Formula & Space group & Theory & Result \\
\hline
Cs$_2$HgGeSe$_4$ & I$\bar{4}$2m & r2SCAN+SOC & unit cell volume 530.4 Å³; number of formula units Z 2 \\
Sn$_3$Si$_7$ & Cm & PET-OMat-S (machine-learned potential) & unit cell volume 490.4 Å³; number of formula units Z 2 \\
MgZn$_2$S$_3$ & Cmc2$_1$ & B3LYP & unit cell volume (Z = 4) 517.4 Å³ \\
CdZnTe2 & P3m1 & r2SCAN & unit cell volume 127.6 Å³; number of formula units Z 1 \\
In2Si2O7 & Fd-3m & r2SCAN & unit cell volume 838.6 Å³; number of atoms in the cell 88 \\
Pd$_5$Au$_3$ & I4/mmm & WC & unit cell volume 249.2 Å³; number of formula units Z 2; volume per atom 15.57 Å³ \\
Al$_3$InCu$_2$ & Fmm2 & PBEsol & unit cell volume 376.2 Å³; number of formula units Z 4 \\
Cu7Al & I4/mmm & SevenNet-l3i5 (machine-learned potential) & unit cell volume (Z = 2) 194.2 Å³ \\
lonsdaleite (carbon) & - & PBE & unit cell volume 22.94 Å³; number of atoms in the cell 4; volume per atom 5.736 Å³ \\
TiMoNiAl & F$\bar{4}$3m & PET-OMat-S (machine-learned potential) & unit cell volume 227.4 Å³; number of formula units Z 4 \\
YInGa$_2$ & P4/mmm & r2SCAN & unit cell volume 84.12 Å³; number of atoms in the cell 4 \\
LaMn$_2$Si$_2$ & I4/mmm & r2SCAN & unit cell volume 184.9 Å³; number of formula units Z 2; volume per atom 18.49 Å³ \\